Calculated properties

compound & symmetry & method & vibrational free energy F_vib at T = 50 K [meV per atom] & vibrational free energy F_vib at T = 100 K [meV per atom] & vibrational free energy F_vib at T = 200 K [meV per atom] & vibrational free energy F_vib at T = 298 K [meV per atom] & vibrational free energy F_vib at T = 600 K [meV per atom] & vibrational free energy F_vib at T = 1000 K [meV per atom] \\
\hline
La₃LuBeS₇ & P6₃ & r2SCAN meta-GGA & 37 & 33 & 16 & -12 & -138 & -363 \\
Na₂BeGeO₄ & P2₁/c & r2SCAN meta-GGA & 75 & 74 & 66 & 51 & -29 & -190 \\
CaTcO₃ & Pnma & r2SCAN meta-GGA & 64 & 63 & 55 & 40 & -45 & -212 \\
Cs₂RbAs & P6₃/mmc & r2SCAN+rVV10 & 8 & -6 & -48 & -103 & -317 & -660 \\
Hf₃GaC₂ & P6₃/mmc & r2SCAN meta-GGA & 54 & 51 & 37 & 14 & -94 & -294 \\
ferroelectric RbH2PO4 & Fdd2 & r2SCAN meta-GGA & 134 & 131 & 121 & 106 & 31 & -112 \\
MgCd₃Te₄ & P-43m & r2SCAN+rVV10 & 20 & 12 & -18 & -60 & -231 & -517 \\
Pr₂Tl & Pmmn & r2SCAN meta-GGA & 11 & 1 & -36 & -85 & -281 & -600 \\
Au₃AsS₃ & R3c & r2SCAN meta-GGA & 31 & 24 & -2 & -38 & -189 & -450 \\
β-FeSe & P4/nmm & r2SCAN+rVV10 & 31 & 27 & 8 & -23 & -158 & -397 \\
zinc-blende HgTe & - & r2SCAN+rVV10 & 12 & 0.0 & -39 & -90 & -292 & -618 \\
SrBiCuOSe₂ & P2₁/m & r2SCAN meta-GGA & 28 & 22 & -3 & -38 & -189 & -449 \\
SrIrIn₂ & Cmcm & r2SCAN meta-GGA & 19 & 12 & -16 & -56 & -222 & -503 \\
InAl₂As₃ & Cc & r2SCAN+rVV10 & 38 & 35 & 18 & -9 & -132 & -355 \\
Rb₂NaMnO₄ & P2₁/m & r2SCAN+U & 52 & 48 & 31 & 5 & -113 & -325 \\
KH₄F₅ & I4₁/a & r2SCAN meta-GGA & 140 & 137 & 123 & 103 & 10 & -159 \\
half-Heusler ZrPtSn & - & r2SCAN meta-GGA & 27 & 24 & 3 & -28 & -167 & -412 \\
SrB2S4 & R-3 & r2SCAN meta-GGA & 64 & 60 & 44 & 21 & -88 & -286 \\
CaAuAs & P6₃/mmc & r2SCAN meta-GGA & 21 & 14 & -13 & -52 & -214 & -490 \\
BaPd(PO₄)₂ & C2/m & r2SCAN meta-GGA & 87 & 86 & 77 & 62 & -16 & -172 \\
SrUO₄ & R-3m & r2SCAN meta-GGA & 59 & 58 & 48 & 29 & -64 & -243 \\
WSeS & P-3m1 & r2SCAN+rVV10 & 44 & 41 & 28 & 5 & -105 & -310 \\
Cd2OS & I-42d & r2SCAN meta-GGA & 39 & 34 & 14 & -15 & -146 & -378 \\
LaAuSn & F-43m & r2SCAN meta-GGA & 17 & 9 & -21 & -63 & -236 & -526 \\